Calculated properties

rhombohedral Ta3C2N in R32 by PBEsol => conventional cell volume (hexagonal axes, 18 atoms) 199.4 Å³
monoclinic SrMn6O12 in C2/m by r2SCAN+U => cell volume (Z = 4) 827.6 Å³, volume per atom 10.89 Å³
tetragonal silver tetraiodocadmate in I-4 by r2SCAN+rVV10 => unit cell volume (14 atoms) 509.6 Å³
In2SbAs in P-4m2 by WC => unit cell volume 127.6 Å³, number of atoms in the cell 4
C15 uranium dialuminide by BEEF-vdW (remark: doubtful) => conventional cell volume 465.7 Å³, number of formula units Z 8, volume per atom 19.40 Å³
tetragonal BaPt2Sb2 in P4/nmm by r²SCAN => unit-cell volume 243.4 Å³, number of atoms in the cell 10, volume per atom 24.34 Å³
rhombohedral SnB2VO6 in R-3 by r²SCAN => unit-cell volume (hexagonal axes) 325.5 Å³, number of atoms in the cell 30, volume per atom 10.85 Å³
cubic Ni7Ga in Fm-3m by r²SCAN => volume of the conventional unit cell 345.9 Å³, number of formula units Z 4
Cs2PdCl4 in P4/mmm by r²SCAN => unit-cell volume (7 atoms) 262.5 Å³
tetragonal Sr2RhFeGe2 in P-4m2 by PBEsol => unit cell volume 134.0 Å³, number of formula units Z 1
cubic ErPd2In in Fm-3m by r²SCAN => unit cell volume (16 atoms) 302.5 Å³
rhombohedral Ta3Mo3Pt2 in R32 by SevenNet-l3i5 (machine-learned potential) => unit cell volume (hexagonal axes, Z = 3) 402.1 Å³, volume per atom 16.75 Å³